Calculated properties

BEEF-vdW run on Ta2WC3 in P-3m1, compare: mixture finished: formation energy in BEEF-vdW = -0.279 eV per atom, spread of the formation energy over BEEF-vdW's ensemble = 0.189 eV per atom, spread of the energy above the mixture of its competing phases = 12 meV per atom, share of the ensemble in which it lies below the mixture of its competing phases = 0.00 %